DFT results

When LiAgAl2TeSe3 (space group Cm) is calculated with DFT-PBEsol, the unit cell volume is 394.4 Å³ and the number of formula units Z is 2.
We ran r²SCAN+U+rVV10 on γ-Fe2WO6 and found that its unit cell volume is 378.0 Å³ and its number of atoms in the cell is 36.
We ran r²SCANh+SOC on Cs2ThPbSeS3 (space group Pm) and found that its conventional cell volume (Z = 1) is 264.8 Å³.
We ran PBE+D3(BJ) on Nb2S3Se (space group P3m1) and found that its unit-cell volume is 116.1 Å³ and its number of formula units Z is 1.
When ε-TiH2 is calculated with PET-OMAD-S (machine-learned potential), the unit-cell volume (6 atoms) is 41.70 Å³ and the volume per atom is 6.951 Å³.
We ran DFT-r2SCAN on Cu3PaS4 (space group P-43m) and found that its unit-cell volume is 187.4 Å³ and its number of formula units Z is 1.
When Co2PdPtNi8 (space group C2/m) is calculated with DFT-r2SCAN, the cell volume V (Z = 2) is 275.0 Å³.
We ran DFT-HSE06 on In3GaV4O16 (space group C2) and found that its volume of the unit cell (48 atoms) is 510.5 Å³.
When Mg5InZn (space group P4/mmm) is calculated with DFT-PBEsol, the volume of the conventional unit cell is 153.7 Å³ and the number of formula units Z is 1.
When MgSbS2Br (space group C2/m) is calculated with r²SCAN+rVV10, the conventional cell volume is 463.6 Å³, the number of formula units Z is 4 and the volume per atom is 23.18 Å³.
When Mo3VSe4Te4 (space group Pm) is calculated with rev-vdW-DF2, the volume of the conventional unit cell is 274.8 Å³ and the number of formula units Z is 1.
When ZrN (space group P63/mmc) is calculated with DFT-r2SCAN, the volume of the conventional unit cell is 50.18 Å³ and the number of formula units Z is 2.
We ran DFT (LDA) on rock-salt MgO and found that its volume of the unit cell is 72.09 Å³ and its number of formula units Z is 4.
When Ni8Cu (space group Immm) is calculated with DFT-r2SCAN, the volume of the conventional unit cell (Z = 2) is 190.8 Å³ and the volume per atom is 10.60 Å³.
When MgCd2HgS4 (space group Pm) is calculated with OFR2, the unit cell volume is 195.5 Å³, the number of formula units Z is 1 and the volume per atom is 24.44 Å³.
When PbSnSSe (space group R3m) is calculated with optB88-vdW, the volume of the conventional unit cell (hexagonal axes) is 342.2 Å³ and the number of atoms in the cell is 12.